Calculated properties

formula  space group  functional  remark  result
La1 Rh6 Sb4  P-6m2  r²SCAN  -  heat of formation -0.66 eV atom⁻¹
Pna21 BeSiN2(010) on F-43m BeSe(110)  -  r2SCAN+rVV10 with HSE06 band edges  -  VBO (BeSiN2 relative to BeSe) -1.82 eV; CBO (BeSiN2 relative to BeSe) 1.35 eV
As3 In1 O9  Cc  r²SCAN  without LO-TO splitting  ω_max(Γ) 1007 cm^-1
Hf1 Pt1 Zn1  Cmcm  r²SCAN  -  elastic stiffness C44 39.2 GPa; elastic stiffness C55 88.0 GPa; elastic stiffness C66 80.9 GPa
LiPd(IO3)4  P-1  r2SCAN+rVV10 shifted to the HSE06 gap  -  principal refractive index at 589 nm (axis inclined 13° to c) 2.23; index of refraction at 13° to the a-axis for a wavelength of 589 nm 2.34; RI at 589 nm (vibration direction 11° from b) 2.45
ZrSeS/W0.75Mo0.25Te2 van der Waals heterostructure  -  r2SCAN+rVV10 with HSE06 band edges  unreliable, as it has next to no gap  CBO (ZrSeS relative to W0.75Mo0.25Te2) -1.132 eV
K2Se(110)/GaAs(110) stack  -  r2SCAN+rVV10 with HSE06 band edges  -  VBO (K2Se relative to GaAs) -1.71 eV; CBO (K2Se relative to GaAs) -0.0597 eV
CuAl(001)/Bi2O2Se(103) junction  -  r2SCAN+rVV10  -  shortest interfacial contact distance 1.79 Å